Simulation summary

IrSF (space group P3m1) | r2SCAN+rVV10 and r2SCAN | hole Fröhlich coupling constant 0.850 | stabilisation energy of the hole polaron 36 meV | hole polaron effective mass 1.2 m₀ | average LO phonon energy 42 meV
BiGa2Se4 (space group P4/nnc) | r2SCAN+rVV10 and r2SCAN | hole Fröhlich coupling constant 1.48 | stabilisation energy of the hole polaron 32 meV | hole polaron effective mass 1.1 m₀ | average LO phonon energy 21 meV
SrAgP (space group P6_3/mmc) | r2SCAN | hole Fröhlich coupling constant 0.485 | stabilisation energy of the hole polaron 13 meV | hole polaron effective mass 0.21 m₀ | average LO phonon energy 27 meV
IrAs3 (space group Im-3) | r2SCAN | hole Fröhlich coupling constant 0.062 | stabilisation energy of the hole polaron 1.7 meV | hole polaron effective mass 0.054 m₀ | average LO phonon energy 27 meV
Ca5MgS6 (space group C2/m) | r2SCAN | hole Fröhlich coupling constant 2.15 | stabilisation energy of the hole polaron 94 meV | hole polaron effective mass 1.4 m₀ | average LO phonon energy 42 meV
Ba2ZnSbP (space group P21/m) | r2SCAN+rVV10 and r2SCAN | hole Fröhlich coupling constant 0.877 | stabilisation energy of the hole polaron 17 meV | hole polaron effective mass 0.29 m₀ | average LO phonon energy 20 meV
LuYO2(O2) (space group Cm) | r2SCAN | hole Fröhlich coupling constant 3.86 | stabilisation energy of the hole polaron 268 meV | average LO phonon energy 66 meV
Sr5CaTe6 (space group C2/m) | r2SCAN+rVV10 and r2SCAN | hole Fröhlich coupling constant 1.59 | stabilisation energy of the hole polaron 35 meV | hole polaron effective mass 0.82 m₀ | average LO phonon energy 22 meV